{"formula": "tetragonal Ba3SnO5", "sg": "I4/mcm", "xc": "r2SCAN", "ratio of bulk modulus to shear modulus": 1.91, "speed of longitudinal sound waves [km s⁻¹]": 4.35, "transverse acoustic velocity [km s⁻¹]": 2.41, "mean sound velocity vm [km s⁻¹]": 2.69, "Debye temperature [K]": 303, "κ_min [W m⁻¹ K⁻¹]": 0.73}
{"formula": "Sr2TaNbO6", "sg": "Fm-3m", "xc": "r2SCAN", "remark": "metallic, and in good metals electrons carry most of the heat", "ratio of bulk modulus to shear modulus": 2.16, "speed of longitudinal sound waves [km s⁻¹]": 6.74, "transverse acoustic velocity [km s⁻¹]": 3.61, "mean sound velocity vm [km s⁻¹]": 4.03, "Debye temperature [K]": 508, "κ_min [W m⁻¹ K⁻¹]": 1.4}